Computed values

- MgSc3Ti9N14 (space group R3): r²SCAN theoretical bandgap energy 0.0 eV
- ScInGaAl (space group Pmmm, No. 47): r2SCAN+SOC theoretical bandgap energy 0.0 eV
- RbKPtSe2 (space group Imm2): HSE theoretical bandgap energy 2.0 eV
- ScNb3Mn8 (space group Cm, No. 8): r²SCAN theoretical bandgap energy 0.0 eV
- tricadmium silicate (space group P4/nmm, No. 129), start: HSE06: G0W0 from HSE06 with spin-orbit coupling theoretical bandgap energy 3.3 eV
- Ge3Sb4 (space group P2/m, No. 10), no spin: r2SCAN+rVV10 theoretical bandgap energy 0.0 eV
- TlNaBi2Ti4O12 (space group Amm2, No. 38): mBEEF theoretical bandgap energy 2.5 eV
- YSc2Hf3N6 (space group C2/m, No. 12): r²SCAN theoretical bandgap energy 0.0 eV
- ErIr3B2 (space group P6/mmm): r²SCAN (remark: 4f levels left out) theoretical bandgap energy 0.0 eV
- YAsO (space group P4/nmm, No. 129): r²SCAN theoretical bandgap energy 0.0 eV
- YAlTiO5 (space group C2/c, No. 15): DD-RSH-CAM with spin-orbit coupling theoretical bandgap energy 6.2 eV
- Y3ZnC3 (space group Pmma, No. 51): r2SCAN+rVV10 theoretical bandgap energy 0.0 eV